First-principles data

Crystal, Symmetry, Method, Result
B2Be2Ni, Pnnm, DFT-PBE, volume of the conventional unit cell 82.10 Å³; number of atoms in the cell 10
GeS4Zn2, I-42m, B3LYP, conventional cell volume (Z = 2) 318.5 Å³
cubic barium stannate, -, DFT-PBEsol, unit-cell volume (5 atoms) 70.71 Å³; volume per atom 14.14 Å³
Hg3STe2, P1, MACE-MPA-0 (machine-learned potential), unit cell volume (Z = 2) 380.4 Å³
LiO8Ta3, Pmmn, SevenNet-l3i5 (machine-learned potential), cell volume 332.1 Å³; number of atoms in the cell 24
CdSSeZn, P3m1, DFT-PBE, unit cell volume 98.55 Å³; number of formula units Z 1
AgRhSnS4, Imma, DFT-PBEsol, volume of the unit cell (Z = 4) 553.7 Å³; volume per atom 19.77 Å³
FeO6Pd2, P-31m, r2SCAN+rVV10, unit cell volume 97.64 Å³; number of formula units Z 1
O5TaV, Cm, MACE-MPA-0+D3(BJ) (machine-learned potential), cell volume 184.9 Å³; number of atoms in the cell 14; volume per atom 13.21 Å³
HfNSnZr, P-6m2, DFT-r2SCAN, cell volume V 135.7 Å³; number of formula units Z 2; volume per atom 16.96 Å³
GeHfS, P4/nmm, r2SCAN+rVV10, conventional cell volume (Z = 2) 103.2 Å³; volume per atom 17.20 Å³
Zr6TiRh5, Immm, DFT-r2SCAN, cell volume 431.8 Å³; number of formula units Z 2
Hf3O4Si, Imm2, DFT-PBE, unit-cell volume (Z = 2) 205.4 Å³
ordered Cd0.75Hg0.25S0.5Se0.5, Pm, PET-OMat-S (machine-learned potential), volume of the conventional unit cell (8 atoms) 225.8 Å³
K2NiF4-type Rb2MgF4, I4/mmm, r2SCAN+rVV10, volume of the unit cell (14 atoms) 221.9 Å³
Cd4Hg2K2Te7, P4_2nm, DFT-HSE06, unit cell volume (30 atoms) 1095 Å³